Computed values

r2SCAN+rVV10 with HSE06 band edges gives the point defect I_{Te} in cadmium beryllium telluride (Cd3BeTe4) (P-43m, no. 215) an E(−1/+1) - E_VBM of 1.91 eV and an E_CBM - E(−1/+1) of 0.19 eV.
r2SCAN meta-GGA predicts that lanthanum nickel palladium silicide (La2NiPdSi4) (Amm2, no. 38) has a C11 of 195 GPa, a C12 of 64.7 GPa, a C13 of 85.3 GPa, a C22 of 171 GPa, a C23 of 82.6 GPa and a C33 of 187 GPa.